VHfO₄ in Pmmm / r2SCAN meta-GGA / volume of the unit cell 135.1 Å³ / number of atoms in the cell 12 / volume per atom 11.26 Å³
TaSnSe2 in P-6m2 / r2SCAN meta-GGA / volume of the unit cell 94.55 Å³ / number of formula units Z 1 / volume per atom 23.64 Å³
Pb₂VO₈Se₂Cl in P2₁ / BEEF-vdW / volume of the unit cell 479.1 Å³ / number of formula units Z 2
CuSrSi in P6₃/mmc / r2SCAN meta-GGA / volume of the unit cell 135.7 Å³ / number of atoms in the cell 6
In₂Au₂Ca in I4/mmm / PET-OMat-S (machine-learned potential) / volume of the unit cell (10 atoms) 243.6 Å³ / volume per atom 24.36 Å³
Ni₃Ba₂KO₆ in Fmmm / PBE+U / volume of the unit cell (Z = 8) 1461 Å³
rock-salt ZrN in Fm-3m / DFT-LDA / volume of the unit cell (8 atoms) 92.99 Å³
MgY2Te4 in R-3m / r2SCAN+rVV10+SOC / volume of the unit cell (hexagonal axes) 674.3 Å³ / number of atoms in the cell 21
Cu2ZnCl4 in I-42m / MACE-MPA-0 (machine-learned potential) / volume of the unit cell (Z = 2) 325.5 Å³ / volume per atom 23.25 Å³
bismuthyl fluoride (BiOF) in P6₃mc / optPBE-vdW / volume of the unit cell 87.94 Å³ / number of atoms in the cell 6
CuAgPd₂ in Fm3̄m / EAM (force field) / volume of the unit cell (16 atoms) 238.1 Å³
Sn2In2STe4 in P-3m1 / r2SCAN+rVV10 / volume of the unit cell 269.8 Å³ / number of atoms in the cell 9
Pd₃Fe₅Cr₂ in P2/m / r2SCAN meta-GGA (remark: doubtful) / volume of the unit cell 134.6 Å³ / number of formula units Z 1
GeSbH₄Cl₃ in P1 / r2SCAN+D4 / volume of the unit cell 171.5 Å³ / number of formula units Z 1
Zr₃ScO in Pm3̄m / r2SCAN meta-GGA / volume of the unit cell (5 atoms) 94.20 Å³
Ta₃P₅ in Cmcm / r2SCAN meta-GGA (remark: doubtful: this method may have relaxed the cell to another structure than the given one) / volume of the unit cell 605.6 Å³ / number of formula units Z 4
Hg₇Se₂Te₅ in Cm / MACE-MPA-0+D3(BJ) (machine-learned potential) / volume of the unit cell (28 atoms) 944.4 Å³
AlPtCoTi in Pmmm / GGA-PBE / volume of the unit cell (Z = 1) 56.26 Å³
Na₂KCsTe₂ in P3̄m1 / DFT-LDA / volume of the unit cell 204.8 Å³ / number of atoms in the cell 6
V2S5 in P21/m / r2SCAN+D3(BJ) / volume of the unit cell (Z = 2) 281.1 Å³
Zr₃S in I4̄ / r2SCAN meta-GGA / volume of the unit cell 623.6 Å³ / number of formula units Z 8 / volume per atom 19.49 Å³
SrIr2B2 in Fddd / GGA-PBEsol / volume of the unit cell (Z = 8) 602.2 Å³
InRb₂KF₄ in Pm / PET-MAD-S 1.6 (machine-learned potential) / volume of the unit cell 170.8 Å³ / number of atoms in the cell 8
Pt₃La₂Ca in P4/mmm / HSE06 hybrid DFT / volume of the unit cell 141.3 Å³ / number of formula units Z 1